Electrons in Li2ZrF6 (C2/c) was studied in r2SCAN + SOC (remark: The electrons are so heavy that they may hop rather than move in bands, which the calculation assumes), where its thermopower S with 1e+18 carriers/cm³ at 900 K equals -829 uV/K, its thermopower S with 1e+19 carriers/cm³ at 900 K equals -631 uV/K, its thermopower S with 1e+20 carriers/cm³ at 900 K equals -432 uV/K and its thermopower S with 1e+21 carriers/cm³ at 900 K equals -231 uV/K.
Within HSE06, osmium trioxide difluoride (OsO3F2) (No. 14) is found to have a calculated minimum vertical gap between the valence and conduction bands of 3.86 eV, a calculated SOC-corrected band gap of 3.71 eV and a calculated smallest same-k valence-to-conduction gap with SOC of 3.76 eV.
Within PBEsol+DMFT at 600 K with no U on the anions, 4H-strontium manganese trioxide (double counting: following, bands: pbesol, kelvin: 600) is found to have a share of the density of states projected onto magnetic ions at the poorer gap edge in dynamical mean-field theory (0 if there is no gap or a wide band sets it) of 52 %.
AgInSn (No. 99) (at 4 GPa) was studied in PBEsol, where its volume per atom equals 21.2 A^3/atom.